Simulation summary

When Ce1 Cu2 O2 Te2 Y1 (P4mm) is calculated with r²SCAN, the average QTAIM charge of Ce is 1.97 e, the average QTAIM charge of Y is 2.15 e, the average QTAIM charge of Cu is 0.24 e, the average QTAIM charge of O is -1.39 e and the average QTAIM charge of Te is -0.90 e.
When Mg2Zn2Ta2O9 (P-3c1) is calculated with r²SCAN, the E_form is -2.7 eV atom⁻¹.
When Ir2 Rh2 Ta1 Ti1 Zn2 (P4̄m2) (superlattice with a 2 + 2 repeat) is calculated with OFR2 (remark: doubtful: it includes the strain energy of another functional's geometry), the E_form is -0.7 eV atom⁻¹.
We ran r2SCAN+rVV10 with HSE06 band edges on a PbZrO₃(001) (Pbam)/LaCuO₂(011̄2) (R3̄m) heterostructure and found that its valence band offset of the film with respect to the substrate is 0.16 eV and its conduction band offset of the film with respect to the substrate is -0.12 eV.
When the (112) surface of Cu2MgGeSe4 (I-4) is calculated with r2SCAN+rVV10 (remark: may be polar), the surface energy per unit area is 0.7 J/m².
When Ni1 Pd1 Se1 (Pnma) is calculated with r²SCAN, the average Bader volume of Ni is 10.5 Å³, the average Bader volume of Pd is 16.2 Å³ and the average Bader volume of Se is 17.4 Å³.
We ran PBEsol on Ge1 Pd1 Si1 Ta1 (Pmn2₁) and found that its mass density is 10.23 g cm⁻³, its mean nearest-neighbour distance is 2.555 Å, its cell parameter a is 2.964 Å, its b-axis lattice constant is 6.139 Å, its c is 6.924 Å and its mean Ta-site bond distance (CN = 10) is 2.775 Å.
We ran r²SCAN on Cu2 Ge1 Mg1 (Cmcm) and found that its density of states at the Fermi energy is 0.33 per eV per atom.
When ordered Cd₀.₅Zn₀.₅S (I4̄2d) is calculated with r²SCAN, the Pugh ratio (K/G) is 2.77, the longitudinal speed of sound is 4.75 km/s, the S-wave velocity VS is 2.35 km/s, the average acoustic velocity is 2.63 km/s, the Debye temperature θD is 279 K and the κL,min is 0.66 W/m·K.
We ran r²SCAN on Al1 Rh2 Y2 (Immm) and found that its average QTAIM charge of Y is 1.63 e, its average QTAIM charge of Rh is -2.23 e and its average QTAIM charge of Al is 1.19 e.
When a P-site vacancy in As3 Be2 P1 Sn2 (C2) is calculated with r2SCAN with HSE06 band edges, the number of unpaired spins in charge state +1 is 0.00, the number of unpaired spins in charge state 0 is 1 and the number of unpaired spins in charge state -1 is 0.00.
We ran r²SCAN on Ce1 Cu1 Ga3 (I4mm) and found that its average QTAIM charge of Ce is 1.45 e, its average QTAIM charge of Cu is -0.59 e and its average QTAIM charge of Ga is -0.29 e.
When Ba1 Br2 Eu1 I2 (P2/c) is calculated with r2SCAN+rVV10, the depth of the other spin channel's band edge below the valence band maximum is 2.17 eV and the opposite-spin CBM relative to the overall CBM is 0.10 eV.
We ran r²SCAN on amorphous Cu₀.₅Hf₀.₅ (remark: a learned potential made the glass; this method failed its lab check) and found that its thermal conductivity (electron + phonon) at 100 K is 1.71 W/m·K, its thermal conductivity (electron + phonon) at 150 K is 2.41 W/m·K, its thermal conductivity (electron + phonon) at 200 K is 3.10 W/m·K, its thermal conductivity (electron + phonon) at 250 K is 3.78 W/m·K, its thermal conductivity (electron + phonon) at 400 K is 5.83 W/m·K and its thermal conductivity (electron + phonon) at 500 K is 7.21 W/m·K.
We ran r²SCAN on Cu2 Si1 Te4 Zn1 (I4̄) (temperature: 300) and found that its lattice thermal conductivity along the c axis at room temperature (BTE, r2SCAN) is 7.69 W/m·K.
When B4 Mn1 V1 (I4̄m2) is calculated with r²SCAN, the CIE L* is 78, the a* (CIELAB colour) is 2, the CIE 1976 b* coordinate is 3 and the chroma C* is 4.
We ran PET-OMat-S (machine-learned potential) on rock-salt CaSe (Fm-3m) (+1% uniaxial strain along [111]) and found that its energy relative to the unstrained structure is 0.563 meV per atom and its uniaxial stress (tension positive) is 0.684 GPa.
When Cu5 Pd6 Se1 (Immm) is calculated with r²SCAN, the unscreened Drude ħω_p is 3.20 eV, the minimum principal-axis bare plasma energy ħω_p,min is 2.91 eV, the −ε1/ε2 at 633 nm is 0.38, the solar absorptance αs (opaque) is 37 %, the fraction of daylight transmitted by a 10-nm-thick film is 25 % and the width of the photon-energy range with hyperbolic dispersion is 0.00 eV.
When interstitial H in Janus SnSeS (P3m1) (in the growth that favours it most) is calculated with r2SCAN+rVV10 with HSE06 band edges (remark: further charges may be stable), the ΔEf(q = +1) with the Fermi energy at the VBM is -0.13 eV.
We ran r²SCAN on Ba1 Cu1 Sn2 (Cmmm) and found that its E_form is -0.5 eV atom⁻¹.
When Bi1 Pt2 Y5 (I4/mcm) is calculated with r²SCAN, the B0 is 68 GPa.
We ran r2SCAN shifted to the HSE06 gap on CuCmO₂ (R3̄m) and found that its long-wavelength refractive index is 2.13, its ε∞ is 4.53, its 589 nm refractive index is 2.21, its birefringence in the long-wavelength limit is 0.127, its birefringence at 589 nm is 0.153 and its Abbe number is 18.
We ran r2SCAN+rVV10 on C2/m In2Si2O7(110) on Fdd2 Sr3P4(100) and found that its ideal work of separation (W_sep) is 1.29 J/m², its minimum interfacial distance is 1.65 Å and its interface dipole potential is 1.00 eV.
When Br1 K1 O3 U1 (Cmcm) is calculated with r2SCAN shifted to the HSE06 gap + SOC, the photon energy hν at the 1 per micron onset of direct absorption is 3.22 eV, the computed energy difference ΔE (absorption onset minus band gap) is 0.05 eV, the photon energy hν at the 10 per micron onset of direct absorption is 3.59 eV, the direct optical absorption coefficient α at λ = 589 nm is 0.00 per μm and the η_max of an ideal 0.5 μm thick solar cell (direct transitions only) is 2.5 %.
When Au3 Fe1 Pd4 (P4/mmm) is calculated with r²SCAN, the average Bader volume of Fe is 10.4 Å³, the average Bader volume of Pd is 15.6 Å³ and the average Bader volume of Au is 17.5 Å³.
When TlBSe2S (Cc) is calculated with r2SCAN+rVV10, the ΔE_hull is 0.0 meV per atom, the cohesion energy is 3.80 eV atom⁻¹, the mass density is 5.88 g cm⁻³ and the SOC-corrected formation energy is -0.345 eV atom⁻¹.
We ran RS-DDH on Al2 B1 N4 Sc1 (Pm) and found that its computed Eg is 4.7 eV.
We ran r2SCAN, harmonic on Ge4 Li1 Lu4 (Pnma) and found that its maximum phonon wavenumber at the r2SCAN level is 395 1/cm, its r2SCAN frequency of the softest cell-doubling mode (imaginary shown as negative) is 28 1/cm, its edge wavenumber ratio ν_high/ν_low for the first gap in the r2SCAN lattice vibration spectrum (1 in the absence of a gap) is 1.07, its r2SCAN rms vibrational amplitude of Ge per Cartesian direction at 0 K is 0.0411 Å, its r2SCAN Ge-projected mean phonon frequency ⟨ω⟩ is 158 1/cm and its mean force constant of Ge (r2SCAN) is 117 N/m.
We ran r2SCAN with spin-orbit coupling, self-consistent on C1 Fe2 Ta1 (I4/mmm) and found that its magnetic anisotropy constant K (r²SCAN, self-consistent) is -3.39 MJ/m³ and its self-consistent r2SCAN magnetic anisotropy energy per magnetic atom is -0.502 meV.
When Al2 Au3 Cu1 Ga2 Te8 (P2/m) is calculated with r²SCAN, the total magnetic moment per atom is 0.0 μB/atom.
We ran r²SCAN on a (112) slab of scheelite lutetium orthovanadate (outermost layer O, subsurface 2 O, from the bulk band edges) and found that its CBM depth below vacuum is 4.8 eV.
We ran r2SCAN+rVV10 on Rb2NaAlCl6 (Fm-3m) and found that its B0 is 29 GPa.